First-principles data

According to r2SCAN with HSE06 band edges, a ScZn/ZnO(0001) Schottky junction (remark: this method failed its lab check) has an n-type barrier height of 0.23 eV and a p-type barrier height of 2.27 eV.
At the r2SCAN with HSE06 band edges level, MgAg on GaN(000-1) (remark: this method failed its lab check) shows an n-type barrier height of 0.06 eV and a p-type barrier height of 3.09 eV.
According to r2SCAN+rVV10 with HSE06 band edges, a hexagonal TaSi2(10-10) contact to orthorhombic LaInO3(100) (remark: this method failed a lab check: a barrier's change between two metals on one substrate) has an n-type barrier height of 0.86 eV and a p-type barrier height of 3.49 eV.
According to r2SCAN+rVV10 with HSE06 band edges, a rhombohedral NiS(02-21) contact to half-Heusler LiZnP(110) (remark: this method failed a lab check: a barrier's change between two metals on one substrate) has an n-type barrier height of 1.20 eV and a p-type barrier height of 0.652 eV.
At the r2SCAN+rVV10 with HSE06 band edges level, a tetragonal YSi2(001) contact to hexagonal MoS2(0001) (remark: this method failed a lab check: a barrier's change between two metals on one substrate) shows an n-type barrier height of 0.39 eV and a p-type barrier height of 1.05 eV.
At the r2SCAN+rVV10 with HSE06 band edges level, P63/mmc Hf(10-11) on P-62m SrP(10-10) (remark: this method failed a lab check: a barrier's change between two metals on one substrate) shows an n-type barrier height of 0.14 eV and a p-type barrier height of 0.99 eV.
At the r2SCAN+rVV10 with HSE06 band edges level, a cubic CoSi(110) contact to cubic ScPtSb(110) (remark: this method failed a lab check: a barrier's change between two metals on one substrate) shows an n-type barrier height of 0.610 eV and a p-type barrier height of 0.167 eV.
At the r2SCAN+rVV10 with HSE06 band edges level, Ccce AuSn4(110) on P63mc CdSe(10-10) (remark: this method failed a lab check: a barrier's change between two metals on one substrate) shows an n-type barrier height of 0.17 eV and a p-type barrier height of 1.29 eV.
According to r2SCAN+rVV10 with HSE06 band edges, a rhombohedral Y2C(10-14) contact to fluorite CaF2(110) (remark: this method failed a lab check: a barrier's change between two metals on one substrate) has an n-type barrier height of 1.61 eV and a p-type barrier height of 7.89 eV.
According to r2SCAN+rVV10 with HSE06 band edges, the Ni(111)/CaCO3(10−14) (calcite structure) interface has an n-type barrier height of 3.90 eV.
According to r2SCAN+rVV10 with HSE06 band edges, an orthorhombic ZrPtGe(001) contact to tetragonal Nd2O2Te(101) (remark: this method failed a lab check: a barrier's change between two metals on one substrate; 4f levels left out) has an n-type barrier height of 1.17 eV and a p-type barrier height of 1.00 eV.
At the r2SCAN with HSE06 band edges level, LaGe on diamond(001) (remark: this method failed its lab check) shows an n-type barrier height of 4.61 eV and a p-type barrier height of 0.69 eV.
At the r2SCAN with HSE06 band edges level, a Cr3Si/InGaAs2(110) Schottky junction (remark: this method failed a lab check: a barrier's change between two contacts on one III–V crystal; this method failed a lab check: a barrier's change between two nitrides or other such compounds on Si or Ge) shows an n-type barrier height of -0.190 eV and a p-type barrier height of 0.709 eV.
At the r2SCAN+rVV10 with HSE06 band edges level, single-layer WS2/TiTe2 (remark: this method failed a lab check: a barrier's change between two contacts, against spectra) shows an n-type barrier height of 1.158 eV and a p-type barrier height of 0.909 eV.
According to r2SCAN+rVV10 with HSE06 band edges, monolayer MoSi2N4 on Rh(111) (remark: this method failed a lab check: a barrier's change between two contacts, against spectra) has an n-type barrier height of 0.771 eV and a p-type barrier height of 1.61 eV.
At the r2SCAN+rVV10 with HSE06 band edges level, single-layer MoTe2/CoSi2(111) (remark: this method failed a lab check: a barrier's change between two contacts, against spectra) shows an n-type barrier height of 1.13 eV and a p-type barrier height of 0.246 eV.
At the r2SCAN+rVV10 with HSE06 band edges level, a cubic LuPd(100) contact to orthorhombic Ba5Sb4(001) (remark: this method failed a lab check: a barrier's change between two metals on one substrate) shows an n-type barrier height of 0.42 eV and a p-type barrier height of 0.30 eV.
At the r2SCAN+rVV10 with HSE06 band edges level, a rhombohedral NiS(11-20) contact to orthorhombic GeAsSe(001) (remark: this method failed a lab check: a barrier's change between two metals on one substrate) shows an n-type barrier height of 1.67 eV and a p-type barrier height of 0.60 eV.
According to r2SCAN+rVV10 with HSE06 band edges, single-layer phosphorene/CoSi2(110) (remark: the sheet didn't stay whole; this method failed a lab check: a barrier's change between two contacts, against spectra) has an n-type barrier height of 0.609 eV and a p-type barrier height of 0.908 eV.
At the r2SCAN with hybrid band edges level, a GaN channel with an a-Si2Ta2O9 dielectric (remark: a learned potential made the glass; this method failed a lab check: barrier for electrons) shows a CBO (barrier for electrons) of 1.87 eV.
At the r2SCAN+rVV10 with HSE06 band edges level, P6322 Ni3N(10-11) on R-3m MgCN2(11-20) (remark: this method failed a lab check: a barrier's change between two metals on one substrate) shows an n-type barrier height of 2.77 eV and a p-type barrier height of 2.25 eV.
According to r2SCAN+rVV10 with HSE06 band edges, the Ti(0001)/AlF3(01−12) (rhombohedral trifluoride structure) interface has an n-type barrier height of 2.97 eV.
According to r2SCAN+rVV10 with HSE06 band edges, a hexagonal Ti2AlC(0001) contact to orthorhombic Ag3PSe4(010) (remark: this method failed a lab check: a barrier's change between two metals on one substrate) has an n-type barrier height of 0.241 eV and a p-type barrier height of 1.09 eV.
At the r2SCAN with HSE06 band edges level, a Tb/β-Ga2O3(100) Schottky junction (remark: this method failed its lab check; 4f levels left out) shows an n-type barrier height of 0.18 eV and a p-type barrier height of 4.01 eV.
At the r2SCAN+rVV10 with HSE06 band edges level, Fd-3m LaRh2(111) on C2/c Nb2O5(100) (remark: this method failed a lab check: a barrier's change between two metals on one substrate) shows an n-type barrier height of 0.26 eV and a p-type barrier height of 3.85 eV.
According to r2SCAN+rVV10 with HSE06 band edges, a cubic FeCo(110) contact to cubic GaN(110) (remark: this method failed a lab check: a barrier's change between two metals on one substrate) has an n-type barrier height of 0.992 eV and a p-type barrier height of 2.01 eV.
According to r2SCAN with HSE06 band edges, a LaPt2/SiGe(110) Schottky junction (remark: this method failed its lab check) has an n-type barrier height of 0.72 eV and a p-type barrier height of 0.31 eV.
According to r2SCAN with HSE06 band edges, a Nb3Ga/β-Ga2O3(001) Schottky junction (remark: this method failed its lab check) has an n-type barrier height of 0.26 eV and a p-type barrier height of 3.92 eV.
According to r2SCAN with HSE06 band edges, NbGa3 on InGaAs2(001) (remark: this method failed its lab check) has an n-type barrier height of 0.00 eV and a p-type barrier height of 0.52 eV.
According to r2SCAN with HSE06 band edges, a LaH2/InAlP2(001) Schottky junction (remark: this method failed its lab check) has an n-type barrier height of 0.72 eV and a p-type barrier height of 1.51 eV.
At the r2SCAN with HSE06 band edges level, a PtGe/AlGaAs2(110) Schottky junction (remark: this method failed a lab check: a barrier's change between two contacts on one III–V crystal; this method failed a lab check: a barrier's change between two nitrides or other such compounds on Si or Ge) shows an n-type barrier height of 1.00 eV and a p-type barrier height of 0.73 eV.
According to r2SCAN, O_C at the Mo(110)/4H-SiC(0001) interface (1.22×10¹⁴ per cm²) (remark: the cell has a built-in field; an idealized interface; this method failed its lab check on Si and Ge) has an electron barrier height of 1.53 eV and a Φ_Bp of 1.07 eV.